Calculated properties

Compound  Symmetry  Functional  Result
orthorhombic PdPbO2  Imma  r2SCAN+rVV10  cell volume 238.9 Å³; number of atoms in the cell 16
Nowotny–Juza MgLiAs  -  DFT-LDA  cell volume 224.4 Å³; number of formula units Z 4
rhombohedral AuMgBa2  R3m  DFT (PBEsol)  cell volume (hexagonal axes, Z = 3) 483.1 Å³
trigonal MgCa2S3  P-3m1  DFT-LDA  cell volume 119.9 Å³; number of atoms in the cell 6; volume per atom 19.99 Å³